DFT results

| Compound | Space group | System | Theory | Remark | Result | expt. |
|---|---|---|---|---|---|---|
| rutile TiO2 | No. 136 | Na atom occupying a Ti lattice site | DD-RSH-CAM | further charges may be stable | transition level above valence band (+1/-3) 1.11 eV; transition level below conduction band (+1/-3) 2.97 eV | - |
| Ba2Rh2Zn intermetallic | No. 166 | - | PBEsol+DMFT | - | largest lasting moment of a d shell in the paramagnet 0.077 μB; largest instantaneous moment of a d shell 1.054 μB; mass enhancement of the quasiparticles 1.093 | - |
| LiTlUS3 (lithium thallium uranium sulfide) | No. 63 | - | r2SCAN | - | energy above hull 10 meV/atom; cohesive energy 4.42 eV/atom; density 6.08 g/cm³; formation energy with spin-orbit coupling -1.396 eV/atom | - |
| Ta4Rh5 intermetallic | No. 139 | - | r2SCAN | elastically unstable | elastic constant (C11) 177 GPa; elastic constant (C12) 397 GPa; elastic constant (C13) 217 GPa; elastic constant (C33) 316 GPa; elastic constant (C44) 153 GPa; elastic constant (C66) 102 GPa | - |
| WV3O8 | Cmmm | -2% biaxial strain in the (001) plane | r2SCAN | - | calculated band gap 0.00 eV | - |
| TiNb3Al2C2 (titanium niobium aluminum carbide) | No. 156 | - | r2SCAN | - | permittivity at 633 nm (ε1) 4.3; permittivity at 633 nm (ε2) 16 | - |
| P-3m1 SnS2(0001) on P-3m1 HfS2(0001) | - | - | r²SCAN+rVV10 | - | work of separation 0.295 J/m²; shortest distance across 3.68 Å; interface dipole -0.0117 eV | - |
| ordered Hf1.5Zr0.5Mn | No. 123 | - | r2SCAN | - | nearest neighbours (Hf–Mn) 2.89 Å; nearest neighbours (Zr–Zr) 3.11 Å | - |
| alpha-eucryptite (LiAlSiO4) | No. 146 | - | r2SCAN | signs depend on the cell's orientation | piezoelectric stress coefficient (e11) 0.00 C/m²; piezoelectric stress coefficient (e14) 0.00 C/m²; piezoelectric stress coefficient (e15) -0.04 C/m²; piezoelectric stress coefficient (e22) 0.02 C/m²; piezoelectric stress coefficient (e31) -0.06 C/m²; piezoelectric stress coefficient (e33) 0.13 C/m² | - |
| Sr2NI | No. 166 | - | r²SCAN+rVV10 | - | mean phonon frequency (Sr) 125 cm-1; mean phonon frequency (N) 300 cm-1; mean phonon frequency (I) 83 cm-1 | - |
| MgIn2Te4 (magnesium indium telluride) | No. 121 | - | r²SCAN+rVV10 | - | bulk modulus 29 GPa | - |
| Cs4CoCl6 (cesium cobalt chloride) | No. 9 | - | r²SCAN+U+rVV10 | - | energy above hull 66 meV/atom; density 3.31 g/cm³ | - |
| Cu2O (copper oxide) | No. 227 | - | SevenNet-0 (machine-learned potential) | - | formation energy -0.24 eV per atom | Cu2O (cuprite, Pn-3m): formation enthalpy -168.6 kJ/mol (298 K) |
| Ga-III (110) | - | film 18.0 angstroms in thickness | PBEsol+D3 | doubtful: it includes the strain energy of another functional's geometry | surface energy 0.91 J/m² | Ga (Cmce): mean surface energy 0.77 J/m² (293 K) |
| Ba3Co2Sn7 | Cmmm | 119Sn Mössbauer spectrum | r2SCAN | - | mean isomer shift against CaSnO3 or SnO2 2.26 mm/s | - |
| Mg2Ni3Ge | P63/mmc | - | r2SCAN | - | width of hyperbolic range 0.00 eV; mean interband ε2 from 800 to 2500 nm 54 | - |
| CsFeF3 (cesium iron fluoride) | No. 15 | - | r²SCAN+U | - | bulk modulus 57 GPa | - |
| Mg2ZnSSeTe | No. 5 | - | r2SCAN | doubtful | hole mass (harmonic mean over directions) 0.664 m_e | - |
| ordered Mg0.25Cd0.5Zn0.25Te | No. 82 | n-type conduction | r²SCAN + SOC | - | Seebeck coefficient at 900 K (doping 1e+18 per cm³) -387 μV/K; Seebeck coefficient at 900 K (doping 1e+19 per cm³) -202 μV/K; Seebeck coefficient at 900 K (doping 1e+20 per cm³) -95 μV/K | - |
| Cr2Mo4O9 (chromium molybdenum oxide) | No. 165 | transition: Néel | HSE06 fit to orders, Monte Carlo | - | Néel temperature by the fit to orders in HSE06 1065 K | - |
| Pb2UO2(PO4)2 | No. 2 | - | r2SCAN | - | mean on site force constant (Pb) 99 N/m; mean on site force constant (U) 737 N/m; mean on site force constant (P) 964 N/m; mean on site force constant (O) 298 N/m | - |
| Sr2CoPdN (strontium cobalt palladium nitride) | No. 123 | - | r2SCAN | - | bulk modulus 71 GPa | - |
| RbWOBr4 | No. 12 | - | r²SCAN+U+rVV10 | - | mean spins with what they induce (W) 1 μB | - |
| Zn6SSe2Te3 | Pm | +3% biaxial strain in the (001) plane | PBEsol | - | hole mass (harmonic mean over directions) 0.424 m_e; energy relative to the unstrained cell 14.80 meV/atom; mean in-plane stress, positive in tension 3.212 GPa | - |
| L10 TiIr | - | - | PBEsol+DMFT | - | largest lasting moment of a d shell in the paramagnet 0.129 μB; largest instantaneous moment of a d shell 1.573 μB; mass enhancement of the quasiparticles 1.126 | - |
| NaIrO3 | Cmcm | - | r2SCAN | - | calculated band gap 0.00 eV | - |
| Yb2O2Te | P-3m1 | - | r2SCAN | - | states at Fermi level with spin-orbit coupling 2.81 per eV per atom | - |
| Ni6InAs (nickel indium arsenide) | No. 123 | - | r2SCAN | - | colour CIELAB (L*) 84; colour CIELAB (a*) -1; colour CIELAB (b*) 13; colour CIELAB (C*) 13 | - |
| CsRhS2 | R-3m | - | HSE06 | - | calculated band gap 2.13 eV | - |
| Bi3GaSe6 | C2/m | - | r²SCAN+rVV10 | - | net magnetic moment 0.00 μB per atom | - |
| Zr13Hg6N8 (zirconium mercury nitride) | No. 164 | (0001) face | PBEsol | - | surface energy 0.89 J/m² | - |
| SrCuGa intermetallic | No. 198 | - | r2SCAN | - | interband ε2 (3 eV) 7.3; interband ε2 (5 eV) 3.5 | - |